Calculated properties

According to SevenNet-l3i5 (machine-learned potential), nickel monoaluminide [R$\bar{3}$m, rhombohedral] has a volume of the conventional unit cell (hexagonal axes, 6 atoms) of 75.14 Å³. According to r2SCAN+rVV10, Cs$_{4}$Re$_{6}$(CN)$_{4}$S$_{9}$ [P$\bar{1}$, triclinic] has a cell volume V of 1324 Å³ and a number of formula units Z of 2. At the PBEsol level, HfTeH$_{2}$ [R3m, rhombohedral] shows a cell volume (hexagonal axes, Z = 3) of 162.0 Å³. At the rev-vdW-DF2 level, PbSnCl$_{4}$ [R$\bar{3}$m, rhombohedral] shows a volume of the conventional unit cell (hexagonal axes) of 540.5 Å³ and a number of formula units Z of 3.